| Formula | Space group | Method | Result |
|---|---|---|---|
| PbLaAlS4 | P21 | DFT (r2SCAN) | cell volume (14 atoms) 344.7 Å³ |
| holmium digallide (HoGa2) | P6/mmm | DFT (r2SCAN) | unit-cell volume 61.23 Å³; number of atoms in the cell 3 |
| Cu2NiSi | P4/mmm | DFT (r2SCAN) | volume of the unit cell (4 atoms) 44.60 Å³ |
| HfVF6 | Fm-3m | DFT (LDA) | volume of the conventional unit cell (32 atoms) 502.1 Å³ |